Calculated properties

Compound	Space group	Method	Result
InPd4Tb3	P4/mmm, #123	DFT-r2SCAN	volume of the unit cell 163.4 Å³; number of atoms in the cell 8
Cd2Hg2Se3Te	Pm, #6	DFT-r2SCAN	unit cell volume (8 atoms) 246.0 Å³
Fe7O9F3	P1, #1	r²SCAN+U	unit cell volume 204.6 Å³; number of atoms in the cell 19
Co4ZrTaSi4	Cmmm	DFT-PBEsol	unit cell volume (Z = 2) 255.0 Å³
AuCuSn2	P-3m1	DFT-PBE	unit-cell volume (4 atoms) 85.83 Å³
PdLaGe	P-6m2, #187	DFT-r2SCAN	unit-cell volume (3 atoms) 68.10 Å³
Cu4RuTi3	P4/mmm, #123	DFT-r2SCAN	volume of the unit cell (Z = 1) 107.6 Å³
Mn3Ni	P63/mmc	DFT-PBEsol	unit cell volume (8 atoms) 82.56 Å³; volume per atom 10.32 Å³